{"formula": "Ir2HgO6", "sg": "C2/m", "xc": "DFT (r2SCAN)", "average electron effective mass [m0]": 1.80}
{"formula": "RhNiCsF6", "sg": "P312", "xc": "r²SCAN+U", "average electron effective mass [m0]": 18.00}
{"formula": "C8H8Cl2N4", "sg": "P-1", "xc": "r²SCAN+rVV10", "average electron effective mass [m0]": 4.00}
{"formula": "MgSc2SiN4", "sg": "I-42m", "case": "on the lattice of MgGa2SiN4", "xc": "DFT (PBEsol)", "average electron effective mass [m0]": 0.71}
{"formula": "PaPdBr6", "sg": "C2/m", "xc": "r²SCAN+rVV10", "average electron effective mass [m0]": 1.60}
{"formula": "YAgZnF6", "sg": "P-31c", "xc": "DFT (r2SCAN)", "average electron effective mass [m0]": 0.56}
{"formula": "HgZnMgCl6", "sg": "Cm", "xc": "r²SCAN+D3(BJ)", "average electron effective mass [m0]": 0.60}
{"formula": "Sr2Sc2O5", "sg": "P4/mmm", "case": "-2% uniaxial strain along [100]", "xc": "hybrid DFT (HSE06)", "average electron effective mass [m0]": 0.75}
{"formula": "Nb2Sr2S7", "sg": "Cmc2_1", "xc": "TASK", "average electron effective mass [m0]": 0.95}
{"formula": "C20H24As2Cl2O4S4", "sg": "P-1", "xc": "r²SCAN+rVV10", "average electron effective mass [m0]": 3.50}
{"formula": "ZrS3", "sg": "P21/m", "case": "-2.25% uniaxial strain along [001], other dimensions held", "xc": "SCAN+rVV10", "average electron effective mass [m0]": 0.77}
{"formula": "Na2AsGeH", "sg": "P2_1/m", "xc": "r²SCAN+rVV10", "average electron effective mass [m0]": 0.41}
{"formula": "Al5As4Sb", "sg": "Imm2", "xc": "PBEsol+D3(BJ)", "average electron effective mass [m0]": 0.32}
{"formula": "CrCaSi2O6", "sg": "Pbca", "xc": "r²SCAN+U", "average electron effective mass [m0]": 13.00}
{"formula": "CsPbCO3H", "sg": "P-6m2", "xc": "DFT (r2SCAN)", "remark": "doubtful", "average electron effective mass [m0]": 0.19}
{"formula": "BaSiSe3", "sg": "C2/m", "xc": "r²SCAN+rVV10", "average electron effective mass [m0]": 0.88}
{"formula": "MgCaCl4", "sg": "P2/m", "xc": "r²SCAN+rVV10", "average electron effective mass [m0]": 0.62}
{"formula": "Pr3OsO7", "sg": "Cmcm", "xc": "DFT (r2SCAN)", "average electron effective mass [m0]": 1.40}
{"formula": "Al2Sc6Ba7O19", "sg": "P6_3/mmc", "xc": "DFT (r2SCAN)", "average electron effective mass [m0]": 1.20}
{"formula": "InTlFr2Cl6", "sg": "Fm-3m", "xc": "r²SCAN+SOC", "average electron effective mass [m0]": 0.40}
{"formula": "NpCsSe2", "sg": "P6_3/mmc", "xc": "r²SCAN+rVV10", "average electron effective mass [m0]": 0.45}
{"formula": "C16H19N2Sb", "sg": "P-1", "xc": "r²SCAN+rVV10", "average electron effective mass [m0]": 6.90}
{"formula": "SnCdF6", "sg": "R-3", "xc": "DFT (r2SCAN)", "average electron effective mass [m0]": 0.54}
{"formula": "ReZnF6", "sg": "R-3", "xc": "DFT (r2SCAN)", "average electron effective mass [m0]": 9.40}
{"formula": "Ba3P14", "sg": "P21/c", "xc": "DFT (r2SCAN)", "average electron effective mass [m0]": 0.93}
{"formula": "Cs2SeCl4", "sg": "I4/mmm", "xc": "r²SCAN+rVV10", "average electron effective mass [m0]": 1.00}
{"formula": "C6H6O7", "sg": "P2_12_12_1", "case": "at a pressure of 1 GPa", "xc": "TASK", "remark": "doubtful", "average electron effective mass [m0]": 7.04}
{"formula": "La2Ta3O8S2", "sg": "Pnnm", "xc": "DFT (r2SCAN)", "average electron effective mass [m0]": 3.60}
{"formula": "tetragonal scheelite lutetium niobate", "xc": "r²SCAN+D3(BJ)", "remark": "doubtful", "average electron effective mass [m0]": 2.32}
{"formula": "PtS2", "sg": "Fd-3m", "xc": "DFT (r2SCAN)", "average electron effective mass [m0]": 0.44}
{"formula": "ordered Cs0.5Rb0.5Li2Sb", "sg": "Pmm2", "xc": "DFT (r2SCAN)", "average electron effective mass [m0]": 0.27}
{"formula": "RhRb3H6", "sg": "Fm-3m", "xc": "DFT (PBEsol)", "average electron effective mass [m0]": 0.53}